* tetragonal Hf5Pt3 [I4/mcm, No. 140], V_Hf^{0} (15-fold site), 32-site supercell, μ_Hf at the Hf-rich limit: mBEEF (remark: doubtful: it includes the strain energy of another functional's geometry) formation energy E_f 2.85 eV
* Ca6RhPt [P-31c], neutral Pt vacancy, 32-atom cell, from the pure elements: r2SCAN+SOC (remark: doubtful: it includes the strain energy of another functional's geometry) formation energy E_f 2.11 eV
* Ni2SiO4 [Pnma], neutral Si vacancy, Si-rich: r2SCAN+U formation energy E_f 12.22 eV
* hexagonal WMo2VTe8 [P-6m2, No. 187], Mo_i^{0}, 36 atoms per supercell, pure elements as reference: DFT (r2SCAN) (remark: doubtful: it includes the strain energy of another functional's geometry) formation energy E_f 1.70 eV
* trigonal Ba2SnTe3 [P-3m1, No. 164], V_Ba^{0}, Ba-rich regime: r2SCAN+rVV10 formation energy E_f 5.81 eV
* monoclinic Ba2Ti6O13 [C2/m, No. 12], V_Ba^{0}, Ba-rich regime: r2SCAN+U formation energy E_f 4.16 eV
* monoclinic ordered In0.8Ga0.2P0.2Sb0.8 [Cm, No. 8], In_Sb^{0} (site 1 of 4), 30 atoms per supercell, pure elements as reference: DFT (r2SCAN) formation energy E_f 1.60 eV
* ZrSb [Cmcm], neutral H interstitial, 36-atom cell, Sb-rich: DFT (r2SCAN) formation energy E_f -1.04 eV
* Sc2GeSe4 [R3m], neutral Ge-on-Se antisite (site 2 of 4), 28-atom cell, from the pure elements: MACE-MPA-0 (machine-learned potential) (remark: doubtful: it includes the strain energy of another functional's geometry) formation energy E_f 3.40 eV
* orthorhombic GaAl5As6 [Pmm2, No. 25], H_i^{0}, 24 atoms per supercell, pure elements as reference: DFT-LDA (remark: doubtful: it includes the strain energy of another functional's geometry) formation energy E_f 1.47 eV
* cubic Mn2VAl [Fm-3m, No. 225], v_Mn^{0}, Mn-rich regime: DFT (r2SCAN) formation energy E_f 1.90 eV
* WAl5 [P6322], neutral W vacancy, W-rich: DFT (r2SCAN) formation energy E_f 2.94 eV